According to r2SCAN, Ti₃VIr₂ intermetallic (Pmmm, No. 47) has an energy above the convex hull of 101 meV/atom, an atomization energy per atom of 6.19 eV atom⁻¹, a N(EF) of 0.63 per eV per atom, an unrenormalized Sommerfeld coefficient γ0 of 8.94 mJ/(mol K²), a density of 10.72 g/cm^3 and a formation energy E_f calculated with spin–orbit coupling (SOC) of -0.694 eV atom⁻¹.
According to r2SCAN, CoRhGaAl intermetallic (F-43m, No. 216) has an energy above the convex hull of 39 meV/atom, an atomization energy per atom of 4.79 eV atom⁻¹, a N(EF) of 0.24 per eV per atom, an unrenormalized Sommerfeld coefficient γ0 of 2.32 mJ/(mol K²) and a density of 8.50 g/cm^3.
At the r2SCAN level, Hf₂Zr₇ intermetallic (P-62m, No. 189) shows an energy above the convex hull of 54 meV/atom, an atomization energy per atom of 5.81 eV atom⁻¹, a N(EF) of 1.07 per eV per atom, an unrenormalized Sommerfeld coefficient γ0 of 22.77 mJ/(mol K²), a density of 7.95 g/cm^3 and a formation energy E_f calculated with spin–orbit coupling (SOC) of 0.033 eV atom⁻¹.
According to r2SCAN, Pt3In4 (R-3m) has an energy above the convex hull of 62 meV/atom, an atomization energy per atom of 4.36 eV atom⁻¹, a N(EF) of 0.48 per eV per atom, an unrenormalized Sommerfeld coefficient γ0 of 7.84 mJ/(mol K²), a density of 11.75 g/cm^3 and a formation energy E_f calculated with spin–orbit coupling (SOC) of -0.528 eV atom⁻¹.
According to r2SCAN, La6MgZn (I4/mmm) has an energy above the convex hull of 20 meV/atom, an atomization energy per atom of 3.46 eV atom⁻¹, a N(EF) of 0.75 per eV per atom, an unrenormalized Sommerfeld coefficient γ0 of 14.08 mJ/(mol K²) and a density of 5.67 g/cm^3.
At the r2SCAN level, La₃Co₃Zn intermetallic (Cmcm, No. 63) shows an energy above the convex hull of 77 meV/atom, an atomization energy per atom of 3.98 eV atom⁻¹, a N(EF) of 0.68 per eV per atom, an unrenormalized Sommerfeld coefficient γ0 of 11.27 mJ/(mol K²) and a density of 7.22 g/cm^3.
At the r2SCAN level, erbium osmium germanide (Er₄Os₇Ge₆) (Im-3m, No. 229) (remark: 4f levels left out) shows an energy above the convex hull of 16 meV/atom, a N(EF) of 0.88 per eV per atom, an unrenormalized Sommerfeld coefficient γ0 of 35.0 mJ/(mol K²), a density of 14.22 g/cm^3 and a formation energy E_f calculated with spin–orbit coupling (SOC) of -0.514 eV atom⁻¹.
At the r2SCAN level, tungsten ruthenium boride (W₂RuB₂) (Immm, No. 71) shows an energy above the convex hull of 18 meV/atom, an atomization energy per atom of 7.23 eV atom⁻¹, a N(EF) of 0.36 per eV per atom, an unrenormalized Sommerfeld coefficient γ0 of 4.25 mJ/(mol K²), a density of 14.62 g/cm^3 and a formation energy E_f calculated with spin–orbit coupling (SOC) of -0.288 eV atom⁻¹.
According to r2SCAN, ScPd₉Ga₂ intermetallic (P4/mmm, No. 123) has an energy above the convex hull of 33 meV/atom, an atomization energy per atom of 4.48 eV atom⁻¹, a N(EF) of 0.74 per eV per atom, an unrenormalized Sommerfeld coefficient γ0 of 20.8 mJ/(mol K²) and a density of 10.53 g/cm^3.
At the r2SCAN level, Ni₃Pt₂ intermetallic (P-1, No. 2) shows an energy above the convex hull of 39 meV/atom, an atomization energy per atom of 5.14 eV atom⁻¹, a N(EF) of 0.91 per eV per atom, an unrenormalized Sommerfeld coefficient γ0 of 10.70 mJ/(mol K²), a density of 14.77 g/cm^3 and a formation energy E_f calculated with spin–orbit coupling (SOC) of -0.070 eV atom⁻¹.
According to r2SCAN, niobium tin boride (Nb₃SnB₂) (P6₃/mmc, No. 194) has an energy above the convex hull of 60 meV/atom, an atomization energy per atom of 6.39 eV atom⁻¹, a N(EF) of 0.29 per eV per atom, an unrenormalized Sommerfeld coefficient γ0 of 4.14 mJ/(mol K²), a density of 7.72 g/cm^3 and a formation energy E_f calculated with spin–orbit coupling (SOC) of -0.564 eV atom⁻¹.
At the r2SCAN level, VCrCoPt (Pmmm) shows an energy above the convex hull of 115 meV/atom, an atomization energy per atom of 4.87 eV atom⁻¹, a N(EF) of 0.89 per eV per atom, an unrenormalized Sommerfeld coefficient γ0 of 8.36 mJ/(mol K²), a density of 11.09 g/cm^3 and a formation energy E_f calculated with spin–orbit coupling (SOC) of -0.224 eV atom⁻¹.
According to r2SCAN, CuAu₃Ga₂ intermetallic (Pmmn, No. 59) has an energy above the convex hull of 48 meV/atom, an atomization energy per atom of 3.42 eV atom⁻¹, a N(EF) of 0.32 per eV per atom, an unrenormalized Sommerfeld coefficient γ0 of 4.50 mJ/(mol K²), a density of 13.44 g/cm^3 and a formation energy E_f calculated with spin–orbit coupling (SOC) of -0.124 eV atom⁻¹.
At the r2SCAN+U level, Sr2La2CuMnO8 (Pmmm) shows an energy above the convex hull of 59 meV/atom, a N(EF) of 0.06 per eV per atom, an unrenormalized Sommerfeld coefficient γ0 of 2.0 mJ/(mol K²) and a density of 6.27 g/cm^3.
According to r2SCAN, VMo₂ intermetallic (I4/mmm, No. 139) has an energy above the convex hull of 0.0 meV/atom, an atomization energy per atom of 5.44 eV atom⁻¹, a N(EF) of 0.48 per eV per atom, an unrenormalized Sommerfeld coefficient γ0 of 3.42 mJ/(mol K²) and a density of 9.11 g/cm^3.
According to r2SCAN+rVV10, MnSiTe₃ (R-3, No. 148) has an energy above the convex hull of 0.0 meV/atom, an atomization energy per atom of 3.45 eV atom⁻¹, a N(EF) of 0.37 per eV per atom, an unrenormalized Sommerfeld coefficient γ0 of 4.40 mJ/(mol K²), a density of 5.50 g/cm^3 and a formation energy E_f calculated with spin–orbit coupling (SOC) of -0.288 eV atom⁻¹.